Computed values

With r²SCAN+rVV10, we obtain for the ordered ZnSnAs1.5P0.5 (11-1) surface (C2, monoclinic) a surface energy σ of 0.83 J m-2.
With r²SCAN, we obtain for the Ga3Ni3Si4 (211) surface (Im-3m, cubic) (treated as non-magnetic) a surface energy σ of 1.03 J m-2.
With r²SCAN+rVV10, we obtain for the C12H7O3F (101) surface (P-1, triclinic) a surface energy σ of 0.17 J m-2.
Calculations on the Cu3TmBa2O6 (101) surface (P4/mmm, tetragonal) (3.6 Å slab) with PBEsol yield a surface energy σ of 0.88 J m-2.
With PBEsol, we obtain for the Ga2InN2As (100) surface (Imm2, orthorhombic) (6.9 Å slab) a surface energy σ of 0.69 J m-2.
Calculations on the Mn5Ge3 (0001) surface (P63/mcm, hexagonal) with r²SCAN yield a surface energy σ of 1.11 J m-2.
Calculations on the Au2SrSiSe4 (100) surface (I222, orthorhombic) (16.4 Å slab) with SCAN+rVV10 (remark: doubtful: it includes the strain energy of another functional's geometry) yield a surface energy σ of 0.53 J m-2.
Calculations on the RhAu2FeO4 (10-11) surface (R-3m, rhombohedral) with r²SCAN+U yield a surface energy σ of 1.14 J m-2.
With r²SCAN, we obtain for the CuSi2N3 (101) surface (Imm2, orthorhombic) (remark: may be polar) a surface energy σ of 2.31 J m-2.
Calculations on the (10-11) surface of TlInSe2 (R-3m) with r²SCAN+rVV10 yield a surface energy σ of 0.45 J m-2.
With r²SCAN, we obtain for the (10-10) surface of Sr2Ge (P-62m) a surface energy σ of 0.53 J m-2.
Calculations on the orthorhombic AlDyO3 (110) surface (O-terminated, with a half layer of O and Dy beneath) with r²SCAN yield a surface energy σ of 2.03 J m-2.
With r²SCAN, we obtain for the (110) surface of HfNb6Mo2 (C2/m) a surface energy σ of 2.51 J m-2.
Calculations on the Ru7Ti6Sc (13-41) surface (R-3, rhombohedral) with r²SCAN yield a surface energy σ of 2.97 J m-2.
Calculations on the Pt4HoB (10-10) surface (P6/mmm, hexagonal) with r²SCAN yield a surface energy σ of 1.56 J m-2.
Calculations on the (100) surface of Fe3Ni (Cmmm) with r²SCAN yield a surface energy σ of 2.44 J m-2.
Calculations on the ordered In0.5Ga1.5NAs (11-20) surface (R3m, rhombohedral) (5.4 Å slab) with PBEsol yield a surface energy σ of 0.36 J m-2.
With r²SCAN, we obtain for the (001) surface of BiSn4PTe4 (I4/m) a surface energy σ of 0.19 J m-2.
With r²SCAN, we obtain for the (0001) surface of Nd5Ge3C (P63/mcm) a surface energy σ of 0.78 J m-2.
Calculations on the (110) surface of LaYPdCu (F-43m) (7.5 Å film) with r²SCAN+SOC (remark: doubtful: it includes the strain energy of another functional's geometry) yield a surface energy σ of 0.95 J m-2.
Calculations on the (112) surface of NdPd2O4 (I41/a) with r²SCAN yield a surface energy σ of 1.57 J m-2.
With r²SCAN, we obtain for the (110) surface of c-Zr3N4 (I-43d) (ending in half a plane of Zr over ZrN) a surface energy σ of 2.24 J m-2.
Calculations on the (3-2-12) surface plane of keithconnite (Pd20Te7) with r²SCAN yield a surface energy σ of 0.88 J m-2.
Calculations on the LiSCN (011) surface (Pnma, orthorhombic) with r²SCAN+rVV10 yield a surface energy σ of 0.19 J m-2.